First-principles data

DFT (r2SCAN) predicts that TlFeF4 (space group P4/mmm) has a magnetic moment of 0.00 μB per formula unit.
DFT (PBEsol) gives ScIn2CrO6 (space group R3) (remark: other calculations of this phase find no net moment) a magnetic moment of 3.0 μB per formula unit.
DFT (r2SCAN) predicts that TaNi2 (space group Fd-3m) has a magnetic moment of 1.10 μB per formula unit.
DFT (r2SCAN) gives PdAu2 (space group Immm) a magnetic moment of 0.00 μB per formula unit.
DFT (r2SCAN) gives LiScF4 (space group I41/a) a magnetic moment of 0.00 μB per formula unit.
DFT (r2SCAN) predicts that ScAl2B6 (space group P6/mmm) has a magnetic moment of 0.00 μB per formula unit.
DFT (r2SCAN) predicts that U5Si2PO (space group Cmcm) has a magnetic moment of 2.71 μB per formula unit.
r2SCAN+rVV10 predicts that NiCo3S4 (space group P-3m1) (remark: the magnetic order is undecided) has a magnetic moment of 0.02 μB per formula unit.
r2SCAN+U predicts that CsNpPuO6 (space group C2/m) has a magnetic moment of 3.00 μB per formula unit.
DFT (r2SCAN) predicts that MgIn2 (space group P4/mmm) has a magnetic moment of 0.00 μB per formula unit.
DFT (r2SCAN) gives Na2HgPb (space group Cmcm) a magnetic moment of 0.00 μB per formula unit.
r2SCAN+U predicts that Cr2O3 (space group R-3c) has a magnetic moment of 0.00 μB per formula unit.